Computed values

CrSn3 [No. 139] by DFT-r2SCAN → unit cell volume 382.8 Å³, number of atoms in the cell 16, volume per atom 23.92 Å³